Simulation summary

Na3WF8 (space group C2/c, no. 15) by HSE06 => theoretical E_gap 3.40 eV
WRu3CoSi5 (space group P4mm, no. 99), +2.4% biaxial strain in the (001) plane, other dimensions held by HSE06 => theoretical E_gap 0.00 eV
BaCuB2O5 (space group C2, no. 5) by r2SCAN+rVV10 => theoretical E_gap 1.66 eV
C (space group Fd-3m), +2.25% shear strain between [001] and [110] by HISS => theoretical E_gap 6.04 eV; vs observed: unstrained C (diamond, Fd-3m): band gap = 5.4 eV (298 K)
Pb4SnTeS4 (space group R3m, no. 160) by HSE06 => theoretical E_gap 0.63 eV
ordered Tl2Ge0.5Si0.5S3 (space group P1, no. 1) by HSE06 => theoretical E_gap 2.38 eV
In3SiSn4 (space group Cmmm, no. 65) by r2SCAN => theoretical E_gap 0.00 eV
ordered Sc0.5Al0.5N (space group C2/m, no. 12) by HSE06 => theoretical E_gap 2.66 eV
CaAgP (space group Pnma, no. 62) by HSE06 => theoretical E_gap 0.88 eV
PaCl4F (space group I4/m, no. 87) by HSE06 => theoretical E_gap 3.98 eV
Li2MgGeSe3S (space group P1, no. 1) by PBEsol => theoretical E_gap 2.15 eV
(10-10) Mg6In2Ga surface (space group P-62m, no. 189), 20.8 Å film by HSE06 => theoretical E_gap 0.00 eV
BaP6N12H4 (space group Fmm2, no. 42) by HSE06 => theoretical E_gap 5.77 eV
CoGaCrO4 (space group P4122) by r2SCAN+U => theoretical E_gap 2.96 eV
ordered RhAl0.5Ga0.5 (space group Fm-3m, no. 225), 1 + 1 superlattice by HSE06 => theoretical E_gap 0.00 eV
In5PAs4 (space group I-4m2), +2.4% biaxial strain in the (001) plane, other dimensions held by PBEsol => theoretical E_gap 0.00 eV